DFT results

Task: estimate the r2SCAN+U result for Sr2CoTaO6 (strontium cobalt tantalum oxide) (Fm-3m, No. 225).
Answer: highest NQR line (O) 1.20 MHz